CrPt3 [P63/mmc], parallel spins | OFR2 | maximum site-projected spin moment 2.809 μB; vs experiment: CrPt3 (Pm-3m): ordered moment 2.22 μB (for Cr, 300 K, ordered alloy)
ordered Cs2.5K0.5As [P-6m2] | LAK (remark: doubtful: the gap is so narrow that the bands may be crossed or inverted) | calculated E_g (direct) 0.424 eV
cubic PbSe(100) on a tetragonal Bi2OS2(001) substrate | r2SCAN+rVV10 | ideal work of separation (W_sep) 0.397 J/m² | shortest film–substrate distance 3.27 Å | interfacial dipole -0.0922 eV
Sc2TaFe [P4mm] | DFT (r2SCAN) | Im ε_inter at ħω = 3 eV 13 | Im ε_inter at ħω = 5 eV 9.7
Sb3SeCl7 [Cm], 121Sb Mössbauer spectrum | r2SCAN+rVV10 | mean isomer shift δ with respect to InSb -7.76 mm/s
gallium arsenide, C replacing As neighboring N replacing As | hybrid DFT (HSE06) | pair binding energy for E_F at the VBM (energy cost of separating the pair) -0.22 eV | pair binding energy for E_F at midgap (energy cost of separating the pair) -0.22 eV | pair binding energy for E_F at the CBM (energy cost of separating the pair) -0.22 eV | pair binding energy for neutral defects (energy cost of separating the pair) -0.22 eV
MnFe2Co3(0 1 0) surface [Cmmm], 8.0 Å thin film | DFT (r2SCAN) (remark: doubtful: it includes the strain energy of another functional's geometry) | specific surface energy 2.29 J/m²
HgFeBr4 [P-42c] | r2SCAN+U+rVV10 | shortest Fe–Br bond length 2.46 Å | shortest Hg–Br bond length 2.64 Å
Be2C [Fm-3m], C vacancy | DD-RSH-CAM (remark: further charges may be stable) | ε(+2/+1) − E_v 1.68 eV | E_c − ε(+2/+1) 0.39 eV
Na9Sn4 [P63/mmc] | DFT (r2SCAN) | calculated band gap E_g 0.00 eV
MgCuZn2Se4 [I-42m], on the lattice of MgAgZn2Se4 | PET-OMAD-S (machine-learned potential) | lowest optical phonon frequency at Γ (imaginary shown as negative) 72.74 1/cm
Ru3Al2Sn [P4/mmm] | DFT (r2SCAN) | mean imaginary part of the interband dielectric function from 800 to 2500 nm 4.8